Computed values

DFT-PBE gives CuMnSI in P4/nmm a unit cell volume of 219.0 Å³ and a number of atoms in the cell of 8.